RbNbO3 (P4mm), N on O's site, site 2c at 0.5 0 0.6, in the growth that favours it most by r²SCAN with HSE06 band edges → E_f(q = +2, EF = E_VBM) -0.02 eV, E_f(q = 0, EF = E_VBM) 2.17 eV, E_f(q = -1, EF = E_VBM) 3.69 eV
Rb₂NpI₂Br₄ (I4/mmm) by r²SCAN+U → rubidium 4p occupation number per atom 6.0, occupied Rb 4p band center relative to the valence band maximum -9.94 eV, neptunium 6d occupation number per atom 2.3, neptunium 5f occupation number per atom 3.9, occupied Np 5f band center relative to the valence band maximum -1.03 eV, iodine 5p occupation number per atom 5.4
Sr2GaSiP (P21/m), at 300 K by r²SCAN+rVV10 → percentage ratio of third-order to harmonic forces under classical thermal sampling 20, four-phonon percentage of the total scattering rate of heat-carrying phonons 9, wave-like tunneling share of κL in percent 3
Rb3CaMn2Cl9 (P-3m1) by r²SCAN+U+rVV10 → Mn quadrupolar coupling magnitude 0.781 MHz, highest pure quadrupole resonance frequency of manganese 0.234 MHz
wurtzite GaAs (P63mc), -3% biaxial strain in the (11-20) plane by MS2 → harmonic average of the effective mass of holes over crystal directions 0.166 m₀; vs lab value: unstrained GaAs (phase not stated): hole mass = 0.082 m_e (4 K)
Ca2Ag2Ge (C2/m) by r²SCAN → Ca 3d projected DOS at the Fermi level (states/eV per Ca atom) 0.56, Ag 4d projected DOS at the Fermi level (states/eV per Ag atom) 0.079, Ge 4s projected DOS at the Fermi level (states/eV per Ge atom) 0.029, Ge 4p projected DOS at the Fermi level (states/eV per Ge atom) 1.06
MgCdCu₄O₆ (Pmm2) by HSE (remark: doubtful: a missing or small moment may come from starting with too little spin, or none) → DOS near EF (about ±0.4 eV) 0.220 states/eV per atom
WMoSe4 (P-6m2), at 300 K by r²SCAN+rVV10 → median phonon group velocity (heat-carrying modes, minimum-κ direction) 1.3 km/s, median relaxation time τ of the heat carriers in the most thermally resistive direction 100 ps
IrAuCu₄ (Pmmm) by DFT-LDA → DOS near EF (about ±0.2 eV) 0.715 states/eV per atom
Ga₆PAs₅ (P3m1) by r²SCAN (remark: without LO-TO splitting) → highest Γ-point phonon frequency 366 cm-1
Cu₂B₂SeS₃ (C2), fluorine substituting for selenium by r²SCAN with HSE06 band edges → zero-phonon line for hole capture in charge state 0 1.53 eV, lattice reorganization energy λ (h⁺ capture, initial q = 0) 0.30 eV, ⟨ħω⟩ (h⁺ capture, initial q = 0) 53 meV, lower-bound Huang-Rhys factor for capture of a hole by the defect with charge 0 5.7, classical NMP hole-capture barrier (initial charge state 0) 1.25 eV, Eem (radiative h⁺ capture, initial charge 0) 1.23 eV
Ac₂GeI₂ (P3̄m1) by r²SCAN + SOC → VB spin splitting 0.00 meV, valence-band linear Rashba/Dresselhaus spin-splitting coefficient 0.00 eV Å, spin splitting ΔCB 0.00 meV, linear spin-splitting coefficient of the conduction band 0.00 eV Å
GdTi₄Fe₅ (P4/m), double counting: fixed, bands: r2scan, kelvin: 600 by r²SCAN+DMFT at 600 K with a fixed double counting → relative DMFT spectral weight of the magnetic ions at the poorer gap edge (taken as 0 for no gap or a gap set by a wide band) 0.00 %
Bi3O4Cl (C2/c) by r²SCAN → one-dimensional rms displacement of Bi atoms at 0 K 0.033 Å, one-dimensional rms displacement of O atoms at 0 K 0.064 Å, one-dimensional rms displacement of Cl atoms at 0 K 0.072 Å
Y₂ScTiO₆ (R3̄) by r²SCAN → power reflection coefficient at 589 nm 15.38 %, real refractive index (589 nm) 2.175, extinction coefficient at 589 nm 0.447, real refractive index (193 nm) 2.576, extinction coefficient at 193 nm 1.042
theta-Al₂O₃, aluminum vacancy by HSE (remark: the host may rearrange around v_Al(+1)) → (+/0) donor level above the valence band 0.86 eV, (+/0) donor level below the conduction band 5.71 eV
Na2AgBr3 (Immm) by r²SCAN → lowest ω_opt(Γ) (< 0 if imaginary) 44.25 cm-1, average ε∞ 3.381, direction-averaged n(0) 1.839
tetragonal SrHfO₃, aluminum substituting for hafnium by r²SCAN with HSE06 band edges (remark: further charges may be stable; The perfect crystal gains by a distortion that a defect or a carrier set off in another calculation, so it is probably unstable at 0 K, and these numbers are for the undistorted form) → zero-phonon line (ZPL) for electron capture at q = 0 4.58 eV, lattice reorganization energy λ (e⁻ capture, initial q = 0) 1.21 eV, avg. phonon energy (e⁻ capture at q = 0) 54 meV, lower-bound estimate of the Huang–Rhys parameter S for electron trapping in charge state 0 22.4, classical barrier height Eb for radiationless electron capture at defect charge 0 2.36 eV, PL peak position for radiative electron capture by the 0 charge state 3.37 eV
Hf₅Co₄Zn (P4/mmm) by r²SCAN + SOC → magnetic anisotropy energy density 0.79 MJ/m³, magnetocrystalline anisotropy (MCA) 0.20 meV per magnetic atom
Sc3IrPd2Sn3 (P-62m) by r²SCAN → reflectivity (450 nm) 43 %, reflectivity (550 nm) 55 %, reflectivity (633 nm) 53 %, reflectivity (650 nm) 52 %
CsICl₂(112̄0)/P(010) by r²SCAN+rVV10 → work of separation (WoS) 0.272 J/m², shortest interatomic distance across the interface 3.55 Å, interfacial dipole 0.0281 eV
Ca₂ZrVO₆ (P2₁/c) by HSE → calculated minimum direct band gap 2.57 eV
Y₈P₃NS₄ (R3̄m) by r²SCAN → ε″ (interband, 0.5 eV) 28, ε″ (interband, 0.75 eV) 9.4, ε″ (interband, 1 eV) 5.7, ε″ (interband, 1.25 eV) 4.9, ε″ (interband, 1.5 eV) 2.7, ε″ (interband, 2 eV) 1.3
Li₂B₆O₉F₂ (Cc), fluorine self-interstitial by HSE → (0/-) acceptor level above the valence band 1.95 eV, (0/-) acceptor level below the conduction band 6.17 eV